First-principles data

InK2Na3O4 (Pnnm, No. 58) by r2SCAN → m_h* along b 4.6 m₀, hole mass parallel to the c-axis 6.0 m₀, a-axis hole mass m_h,a 16 m₀
AcNa3Np2Te6 (C2/m, No. 12) by r²SCAN+rVV10 → effective hole mass along a direction 20° from the a axis 0.45 m₀, m_h* (20° from c*) 1.3 m₀, m_h* along b 1.6 m₀
C8H16O5Sn (C2/c, No. 15) by r²SCAN+rVV10 → m_h* along b 1.1 m₀, hole mass 17° off the c-axis 9.3 m₀, m_h at 17° to the (100) plane normal 9.7 m₀
BaO13Ti6 (P-1, No. 2) by r2SCAN → effective hole mass along a direction 26° from the a axis 2.3 m₀, m_h* (42° from c*) 5.7 m₀, hole effective mass m_h* at 36° from the b* axis 8.2 m₀